## Y2CuSn2 [C2/m]
r2SCAN results
formation energy relative to the convex hull: 58 meV/atom
atomisation energy per atom: 4.42 eV per atom
DOS(E_F): 0.42 per eV per atom
band value of the electronic specific heat coefficient: 4.95 mJ/(mol K²)
density ρ: 6.68 g/cc
formation enthalpy with spin-orbit coupling: -0.693 eV per atom

## monoclinic Au₄CuGe [C2/m]
r2SCAN results
formation energy relative to the convex hull: 103 meV/atom
atomisation energy per atom: 3.50 eV per atom
DOS(E_F): 0.29 per eV per atom
band value of the electronic specific heat coefficient: 4.08 mJ/(mol K²)
density ρ: 14.59 g/cc
formation enthalpy with spin-orbit coupling: 0.075 eV per atom

## tetragonal Ru₂Ta₂Y [I4/mmm]
r2SCAN results
formation energy relative to the convex hull: 79 meV/atom
atomisation energy per atom: 6.85 eV per atom
DOS(E_F): 0.62 per eV per atom
band value of the electronic specific heat coefficient: 7.30 mJ/(mol K²)
density ρ: 10.84 g/cc
formation enthalpy with spin-orbit coupling: -0.327 eV per atom

## orthorhombic InIr₆Sc₅ [Immm]
r2SCAN results
formation energy relative to the convex hull: 0.0 meV/atom
atomisation energy per atom: 6.43 eV per atom
DOS(E_F): 0.11 per eV per atom
band value of the electronic specific heat coefficient: 3.0 mJ/(mol K²)
density ρ: 12.49 g/cc
formation enthalpy with spin-orbit coupling: -0.973 eV per atom

## Ca2MgAgN [P4/mmm]
r2SCAN results
formation energy relative to the convex hull: 89 meV/atom
atomisation energy per atom: 3.26 eV per atom
DOS(E_F): 0.44 per eV per atom
band value of the electronic specific heat coefficient: 5.20 mJ/(mol K²)
density ρ: 3.68 g/cc

## tetragonal RhSrSi [P4/nmm]
r2SCAN+rVV10 results
formation energy relative to the convex hull: 0.0 meV/atom
atomisation energy per atom: 5.03 eV per atom
DOS(E_F): 0.43 per eV per atom
band value of the electronic specific heat coefficient: 3.03 mJ/(mol K²)
density ρ: 4.98 g/cc

## tetragonal Bi₅ZnLa₈ [I4̄]
r2SCAN+rVV10 results
formation energy relative to the convex hull: 47 meV/atom
atomisation energy per atom: 4.41 eV per atom
DOS(E_F): 0.98 per eV per atom
band value of the electronic specific heat coefficient: 32.3 mJ/(mol K²)
density ρ: 7.91 g/cc
formation enthalpy with spin-orbit coupling: -0.944 eV per atom

## monoclinic Cu₃Rh₂Sr₂ [C2/m]
r2SCAN results
formation energy relative to the convex hull: 32 meV/atom
atomisation energy per atom: 3.89 eV per atom
DOS(E_F): 0.36 per eV per atom
band value of the electronic specific heat coefficient: 5.95 mJ/(mol K²)
density ρ: 6.83 g/cc

## monoclinic PdNi₃Zr₂HfAs₄ [Pm]
r2SCAN results
formation energy relative to the convex hull: 50 meV/atom
atomisation energy per atom: 5.13 eV per atom
DOS(E_F): 0.13 per eV per atom
band value of the electronic specific heat coefficient: 3.4 mJ/(mol K²)
density ρ: 8.57 g/cc
formation enthalpy with spin-orbit coupling: -0.833 eV per atom

## La5Ag5Zn2 [C2/m]
r2SCAN results
formation energy relative to the convex hull: 52 meV/atom
atomisation energy per atom: 3.34 eV per atom
DOS(E_F): 0.85 per eV per atom
band value of the electronic specific heat coefficient: 24.0 mJ/(mol K²)
density ρ: 7.15 g/cc

## orthorhombic CoTa₄C₂ [Cmcm]
r2SCAN results
formation energy relative to the convex hull: 45 meV/atom
atomisation energy per atom: 7.95 eV per atom
DOS(E_F): 0.52 per eV per atom
band value of the electronic specific heat coefficient: 8.61 mJ/(mol K²)
density ρ: 14.49 g/cc
formation enthalpy with spin-orbit coupling: -0.558 eV per atom

## monoclinic Pd₂Y₅ [C2/c]
r2SCAN results
formation energy relative to the convex hull: 12 meV/atom
atomisation energy per atom: 4.65 eV per atom
DOS(E_F): 1.17 per eV per atom
band value of the electronic specific heat coefficient: 19.25 mJ/(mol K²)
density ρ: 5.66 g/cc